{"formula": "La2MnSnSe5", "sg": "Cmc21", "xc": "r²SCAN+rVV10", "bulk modulus [GPa]": 58}
{"formula": "NiPdAuIn", "sg": "Pmmm", "xc": "r2SCAN", "electrons per atom (filled shells, In 5s)": 1.3, "band centre from the Fermi level (filled shells, In 5s) [eV]": -6.19, "electrons per atom (filled shells, In 5p)": 2.2, "band centre from the Fermi level (filled shells, In 5p) [eV]": -4.18}
{"formula": "RuZn7", "sg": "Fm-3m", "xc": "r2SCAN", "absorption of a small sphere in water (400 to 700 nm) [μm²/μm³]": 9.1, "absorption of a small sphere in water (700 to 1350 nm) [μm²/μm³]": 4.8}
{"formula": "AgBiSF2", "sg": "Cmcm", "xc": "r2SCAN", "formation energy [eV/atom]": -1.45}